At the DFT-PBEsol level, CsKIn2F6 (R3) shows a unit-cell volume (hexagonal axes) of 581.7 Å³ and a number of formula units Z of 3.

According to DFT-PBEsol, B3P2As (Pmm2) has a unit-cell volume (Z = 2) of 146.5 Å³ and a volume per atom of 12.21 Å³.

According to rev-vdW-DF2, C2ClNO (P-1) has a unit-cell volume of 171.7 Å³ and a number of formula units Z of 2.

At the r²SCANh level, K3FeO3 (C2/m) shows a unit-cell volume (28 atoms) of 495.6 Å³.

At the DFT (r2SCAN) level, LaReN3 (Pm-3m) shows a unit-cell volume (Z = 1) of 61.55 Å³.

At the DFT (r2SCAN) level, Ir3Rh (P4/mmm) shows a unit-cell volume (Z = 1) of 56.33 Å³.

According to DFT-PBEsol, NbNiAs (P-62m) has a unit-cell volume (Z = 3) of 125.3 Å³.

At the DFT-PBE level, Nb3Sb (Pm-3n) shows a unit-cell volume (8 atoms) of 148.4 Å³.

At the DFT-PBEsol level, Sr3CaSO3 (Pm-3m) shows a unit-cell volume (8 atoms) of 153.0 Å³.

According to DFT (r2SCAN), CoNi3Ge2 (P4mm) has a unit-cell volume (6 atoms) of 71.61 Å³.

At the r²SCAN+rVV10 level, Zn3AlSb3 (C2) shows a unit-cell volume (112 atoms) of 2846 Å³.

At the r²SCAN+D3(BJ)-ATM level, SrZn2F6 (P-31m) shows a unit-cell volume (9 atoms) of 126.3 Å³.